DFT results

HfTiS4 in C2/c | r2SCAN+rVV10 | cell volume 500.4 Å³ | number of formula units Z 4
Zn2SeTe in R3m | PBE+D3(BJ) | unit cell volume (hexagonal axes) 304.8 Å³ | number of formula units Z 3
AlCu2 in Cmcm | EAM (force field) | cell volume 162.9 Å³ | number of atoms in the cell 12 | volume per atom 13.57 Å³
Ag3CsS2 in P-3m1 | DFT-r2SCAN | volume of the conventional unit cell 188.5 Å³ | number of atoms in the cell 6
In2CuCo in P4/mmm | DFT (LDA) (remark: not the ground state) | conventional cell volume 59.53 Å³ | number of atoms in the cell 4
Co9Fe3Si4 in Cmmm | DFT-r2SCAN | unit cell volume (32 atoms) 346.2 Å³
AmCeS3 in Pnma | DFT-r2SCAN | unit cell volume (Z = 4) 466.6 Å³
FeNi in I4_1/amd | DFT-r2SCAN | cell volume V (8 atoms) 90.19 Å³
W6Y3Sr4Ba2N18 in Immm | DFT-r2SCAN | volume of the unit cell (Z = 2) 955.0 Å³ | volume per atom 14.47 Å³
Ni7Ti in P-6m2 | DFT-HSE06 (remark: doubtful) | volume of the unit cell 91.02 Å³ | number of formula units Z 1
Al4Ni15Mo in P4/mmm | DFT-r2SCAN | unit cell volume (Z = 1) 221.6 Å³
Au2WTa5 in P-4m2 | EAM (force field) | unit cell volume (Z = 1) 148.1 Å³ | volume per atom 18.52 Å³